Crystal; Space group; Functional; Result
Cu2NCl; P3m1; DFT (PBEsol); unit cell volume (4 atoms) 56.35 Å³
Li2SnWSe6; R3; DFT (PBEsol); cell volume (hexagonal axes, Z = 3) 722.8 Å³
Ag2PbO2; C2/c; r2SCAN meta-GGA; cell volume V (Z = 4) 353.5 Å³
S2 Se2 Sn1 Zr1; #10; PBE+D3(BJ); "unit-cell volume 142.7 Å³; number of formula units Z 1"